Calculated properties

Crystal  Space group  Method  Bulk modulus [GPa]
Er2Be2GeO7  P-421m  r²SCAN  171
MgNiP  P4/nmm  GGA-PBEsol  114
YMn2GeSi  I4mm, tetragonal  r²SCAN  91
EuSrSb$_2$As$_2$  Pm  GGA-PBEsol  36
La-Ni-Cu compound LaNi$_3$Cu$_2$  Cmmm  r²SCAN  131
strontium nickel fluoride SrNi$_2$F$_6$  P-31m  r²SCAN+U  79
Ba3SrTi6HO13  Cmmm  r²SCAN  144
Ca-Y-Zn compound CaYZn$_4$  Immm  r²SCAN  61
SrNiCu2  R3m  PET-OMat-S (machine-learned potential)  60
Sr2Ag(PO4)2  C2/m  r²SCAN  69
TaNb  Fd-3m  PET-OMAD-S (machine-learned potential)  161
CsEr$_6$CI$_{12}$  R-3  r²SCAN+rVV10  23
LaCoPN  P4/nmm  r²SCAN  164
Au$_2$SCl$_2$  P-1  r²SCAN+rVV10  31
barium nickel carbide Ba$_3$NiC$_4$  C2/m  r²SCAN  46
K-Ag-Bi compound K$_3$Ag$_3$Bi$_2$  R-3m  GGA-PBEsol  20